First-principles data

| crystal | symmetry | system | method | remark | result |
|---|---|---|---|---|---|
| GeS3Ta | Pnma, no. 62 | - | r2SCAN+rVV10 | - | reflectance at 450 nm 23 %; reflectance at 550 nm 28 %; reflectance at 633 nm 30 %; reflectance at 650 nm 34 % |
| Ca4SnN4 | P-1 | on the lattice of Ca4TiN4 | PET-OMat-S (machine-learned potential) | - | min. optical phonon freq. at Γ (imag. as negative) 112.1 cm-1 |
| amorphous W–O (25 at.% W and 75 at.% O) | - | - | r2SCAN+rVV10 | a learned potential made the glass; the cells have voids | harmonic c_V at 500 K 0.370 J/g·K; harmonic c_V at 600 K 0.386 J/g·K |
| Sr2PdZnGa2 | Ibam | - | r²SCAN | - | C44 23.2 GPa; C55 36.2 GPa; C66 25.4 GPa |
| Ba2O8Sn3 | C2/m, no. 12 | +0.75% biaxial strain parallel to (001) | PBEsol | - | V/N 16.2 A^3/atom |
| SrCaCu2F8 | I-4 | - | HSE06 | doubtful | computed maximum gap around the Fermi energy 4.958 eV |
| Au4In | C2/m, no. 12 | - | r²SCAN | - | ρ × λ (worst axis) 9.75 ×10⁻¹⁶ Ω m² |
| tetragonal tin dioxide (110) deposited on tetragonal Ca4Bi2O(001), coincidence cell 2 | - | - | r2SCAN+rVV10 | - | work of separation per unit area 1.31 J/m2; minimum interfacial distance 2.25 Å |
| Sc2Mg7 | P-31m | - | r²SCAN | - | bulk elastic modulus 42 GPa |
| Bi4O7 | P-1, no. 2 | - | r²SCAN | - | mean on-site interatomic force constant (IFC) for Bi 245 N/m; mean on-site interatomic force constant (IFC) for O 139 N/m |
| Mg2NiCu3 | R-3m | neutral Cu vacancy, 24-atom cell, from the pure elements | rMS-RPBEl | doubtful: it includes the strain energy of another functional's geometry | E_f 1.26 eV |
| AlLaPt2 | Pnma, no. 62 | - | r²SCAN | - | EFG V_zz (La) -3.18 ×10²¹ V/m²; electric field gradient asymmetry η at the lanthanum nucleus 0.39; absolute value of eQV_zz/h at the lanthanum nucleus 15.8 MHz; La NQR frequency ν_NQR (highest line) 3.34 MHz; EFG V_zz (Al) 1.46 ×10²¹ V/m²; electric field gradient asymmetry η at the aluminum nucleus 0.63 |
| Y4AuAl12 | Im-3m | (100) surface, ending in AuAl8 over Al and, on the other side, ending in Al over Y4Al2 | r²SCAN | - | avg. surface energy γ_s 1.28 J/m2; average of the principal surface stresses (mean of both faces, tension positive) 2.2 N/m |
| K8I3BrCl4 | R-3m | - | r2SCAN shifted to the HSE06 gap with spin–orbit coupling | - | absorption threshold for vertical transitions at α = 1 μm⁻¹ 4.98 eV; computed absorption edge offset above E_g 0.24 eV; absorption threshold for vertical transitions at α = 10 μm⁻¹ 6.23 eV; optical absorption coefficient for vertical transitions at a wavelength of 589 nm 0.00 per μm; limiting efficiency of a 0.5-micrometre-thick solar cell based on the direct absorption spectrum 0.0 % |
| SrLuAgSe3 | Cmcm | on the lattice of SrLaAgSe3 | r²SCAN | - | average ε_∞ 6.273; mean long-wavelength refractive index 2.505 |
| Sr3GeO | Pnma | Tm on Sr's site, site 4c at 0.01 0.25 0.06, in the growth that favours it most | r2SCAN+rVV10 with HSE06 band edges | further charges may be stable | energy of formation for net charge +1 with the electron chemical potential at the VBM 0.51 eV; energy of formation for net charge 0 with the electron chemical potential at the VBM 1.24 eV |
| NbPd3Pt4 | I4/mmm, no. 139 | - | r²SCAN | - | bare intraband plasma frequency ħω_p 4.01 eV; minimum unscreened plasma energy over polarizations 3.11 eV; plasmonic figure of merit −ε′/ε″ at 633 nm 0.32; opaque-surface solar absorptance α_sol 31 %; T_vis of a 10 nm film 15 %; spectral extent of optical hyperbolicity 0.00 eV |
| BaF6Sr2 | I4/mmm, no. 139 | interstitial F, optimal growth conditions for forming the defect | r2SCAN with HSE06 band edges | - | defect formation enthalpy with the Fermi energy at midgap -1.44 eV |
| Ba5In4Sr4 | I4/m, no. 87 | - | r²SCAN | - | number of electrons per f.u. not assigned to any atom 0.24 |
| LaO6SmTh2 | R-3m, no. 166 | - | r2SCAN0 | - | crystallographic density D_x 8.67 g/cm^3; decomposition energy (negative if stable) 48 meV/atom |
| Ba4Bi4MgZn | I222, no. 23 | - | r²SCAN | - | V/N 38.8 A^3/atom |
| NiMoF6 | R-3 | +2.4% uniaxial strain along [0001] | HSE06 | - | computed minimum vertical band gap 2.345 eV; maximum local spin moment 1.806 Bohr magnetons; strain-induced change in total energy 1.408 meV/atom; axial stress under uniaxial loading (tensile positive) 1.454 GPa |
| Ba5La3Ga4O16 | P1 | - | HSE06 | - | largest sphere-integrated O moment magnitude 0.32 Bohr magnetons |
| Mg3Rh2Si3 | Pnma, no. 62 | - | r²SCAN | - | orbital-resolved DOS at E_F for Rh 4d (eV⁻¹ per Rh atom) 0.40; orbital-resolved DOS at E_F for Si 3p (eV⁻¹ per Si atom) 0.49 |
| amorphous La0.6Ga0.4O1.5 | - | - | r2SCAN+rVV10 | a learned potential made the glass | Born effective charge averaged over Ga atoms 2.76 e; Born effective charge averaged over La atoms 4.06 e; Born effective charge averaged over O atoms -2.36 e |
| delafossite CuO2Y | R-3m, no. 166 | - | r²SCAN | - | V/N 15.3 A^3/atom |
| Ba2CuF6 | Cmce, no. 64 | - | r²SCAN | - | computed min. direct gap 1.67 eV |
| NiRh2Zr | P4/mmm, no. 123 | - | r²SCAN | - | bare intraband plasma frequency ħω_p 5.03 eV; minimum unscreened plasma energy over polarizations 4.79 eV; first (lowest) plasmon energy 9.91 eV; opaque-surface solar absorptance α_sol 42 %; T_vis of a 10 nm film 15 %; spectral extent of optical hyperbolicity 0.00 eV |
| Pt2S6Sb | C2/m, no. 12 | - | r2SCAN+rVV10 | - | color coordinate L* 69; CIE a* 0.00; b* coordinate in CIELAB colour space -6; CIELAB chroma 6 |
| CuIn4GaO8 | F-43m | - | PBEsol | - | ΔE_f -1.47 eV per atom |
| AuCa2FeN | P4/mmm, no. 123 | - | r²SCAN | - | net magnetic moment μ 0.00 Bohr magnetons per atom |
| LaNa3Se3 | R-3, no. 148 | - | PET-OMAD-S (machine-learned potential) | - | G_VRH 11.20 GPa; Young's modulus E in the Hill approximation 29.83 GPa; elastic tensor component C11 48.09 GPa; elastic tensor component C12 25.34 GPa; elastic tensor component C13 23.46 GPa; elastic tensor component C33 32.01 GPa |